* GeO₂ in Ima2: PET-OMAD-S+D3(BJ) (machine-learned potential) volume of the conventional unit cell (Z = 8) 445.0 Å³
* HfNb₃Zn₄ in I4/mmm: HSE unit-cell volume 263.5 Å³, number of atoms in the cell 16, volume per atom 16.47 Å³
* TmRh₄B₄ in P4₂/nmc: GGA-PBE unit cell volume 209.5 Å³, number of formula units Z 2, volume per atom 11.64 Å³
* SrAg₂SiS₄ in I222: r²SCAN unit-cell volume (Z = 2) 352.0 Å³
* δ-Ni₂Si: r²SCAN volume of the unit cell (12 atoms) 127.8 Å³
* Cd₄ZnTe₅ in I-4m2: r2SCAN+rVV10 unit cell volume 665.4 Å³, number of formula units Z 2, volume per atom 33.27 Å³
* LiGaO₂ in Pnma: r2SCAN+rVV10 unit-cell volume (Z = 4) 136.6 Å³, volume per atom 8.540 Å³
* Cu₃HfTe₄ in P-43m: r2SCAN+rVV10 volume of the unit cell 206.9 Å³, number of atoms in the cell 8
* La2InN in Cmcm: r²SCAN volume of the conventional unit cell 390.7 Å³, number of formula units Z 4
* Li₂LuInO₄ in I-4m2: GGA-PBE volume of the conventional unit cell 185.7 Å³, number of formula units Z 2
* Ca2HfTiO6 in I4/m: HSE unit cell volume 239.5 Å³, number of formula units Z 2, volume per atom 11.98 Å³
* Mg₇P₃ in P6₃mc: HSE cell volume (20 atoms) 394.1 Å³
* rocksalt GaTe: GGA-PBEsol volume of the unit cell 194.5 Å³, number of formula units Z 4
* LiAl₃Si₆ in Pmma: r²SCAN unit cell volume 369.4 Å³, number of formula units Z 2
* Co₃N in P6₃22: HSE (remark: doubtful) cell volume 89.19 Å³, number of formula units Z 2, volume per atom 11.15 Å³
* Cu₆TiGeS₈ in F-43m: r²SCAN cell volume 1163 Å³, number of atoms in the cell 64